Computed values

Crystal & Symmetry & Functional & Result \\
\hline
TaPt₅ intermetallic & Cmmm, no. 65 & r2SCAN & PDOS(E_F) of tantalum 5d orbitals per eV per atom of Ta 0.49; PDOS(E_F) of platinum 5d orbitals per eV per atom of Pt 0.61 \\
MnAu5Al2 & Pbam & r2SCAN & PDOS(E_F) of manganese 3d orbitals per eV per atom of Mn 0.29; PDOS(E_F) of gold 5d orbitals per eV per atom of Au 0.058; PDOS(E_F) of aluminum 3p orbitals per eV per atom of Al 0.26 \\
Ta₄NiPt intermetallic & P4/mcc, no. 124 & r2SCAN & PDOS(E_F) of tantalum 5d orbitals per eV per atom of Ta 0.76; PDOS(E_F) of nickel 3d orbitals per eV per atom of Ni 0.40; PDOS(E_F) of platinum 5d orbitals per eV per atom of Pt 0.20 \\
Nb₄TaSe₂S₂ & C2/m, no. 12 & r2SCAN & PDOS(E_F) of tantalum 5d orbitals per eV per atom of Ta 0.33; PDOS(E_F) of niobium 4d orbitals per eV per atom of Nb 0.76; PDOS(E_F) of selenium 4p orbitals per eV per atom of Se 0.11; PDOS(E_F) of sulfur 3p orbitals per eV per atom of S 0.097 \\